Calculated properties

r²SCAN predicts that the (110) surface of Cu3Zn (Pm-3m) has a work function of 4.50 eV.
r2SCAN+rVV10 gives C4H6O7Sr (P21, #4) a shear modulus of elasticity of 18.3 GPa, an E-modulus of 45.2 GPa, a Poisson's ratio of 0.23, a mass density of 2.39 g/cm^3, an inverse volume compressibility of 27.5 GPa and a universal anisotropy factor AU of 1.1.
r²SCAN gives La2CuRhO6 (P21/c, #14) a mass density of 7.34 g/cm^3, a formation energy with respect to competing phases of 0 meV per atom and an E_coh per atom of 5.75 eV per atom.
r²SCAN predicts that HfTiInC (P63mc) has a formation energy from the elements of -0.79 eV per atom.
r2SCAN+rVV10 predicts that Ni3IrTe8 (C2/m) has a resistivity–mean free path product along the worst axis of 29.3 ×10⁻¹⁶ Ω m².
dielectric-dependent PBE0 predicts that the GaN–amorphous CaO interface (remark: a learned potential made the glass) has a calculated band-gap energy of the gate insulator of 4.768 eV.
r2SCAN+D3(BJ)-ATM gives V2RhSi2 (P4/mbm, #127) a DOS near EF (about ±0.2 eV) of 0.694 states/eV per atom.
r²SCAN predicts that YZnIn (P-6m2, #187) has a formation energy from the elements of -0.54 eV per atom.